With HSE06, we obtain for orthorhombic Ba₃Lu₂O₆ [Cmce] a computed energy gap of 3.87 eV.